First-principles data

non-crystalline aluminum hafnium oxynitride (Al0.69Hf0.31O1.204N0.301)
functional: DFT (r2SCAN)
remark: a learned potential made the glass
static dielectric constant: 13.466

amorphous Si66Al34 oxide
functional: DFT (r2SCAN)
remark: a learned potential made the glass
static dielectric constant: 4.52

non-crystalline Hf0.55Al0.36Ti0.09O1.82
functional: DFT (r2SCAN)
remark: a learned potential made the glass
static dielectric constant: 15.5

non-crystalline Ge0.54Ti0.4Hf0.06Ox
functional: DFT (r2SCAN)
remark: a learned potential made the glass
static dielectric constant: 11.526

non-crystalline Ta0.88Si0.12O2.44
functional: DFT (r2SCAN)
remark: a learned potential made the glass
static dielectric constant: 16.171

non-crystalline silicon magnesium oxynitride (Si0.65Mg0.35O1.262N0.259)
functional: DFT (r2SCAN)
remark: a learned potential made the glass
static dielectric constant: 7.475

amorphous Si26Ge12S53Te9
functional: DFT (r2SCAN)
remark: a learned potential made the glass
static dielectric constant: 7.156

non-crystalline silicon boron oxynitride (Si0.53B0.47O0.775N0.66)
functional: DFT (r2SCAN)
remark: a learned potential made the glass
static dielectric constant: 5.109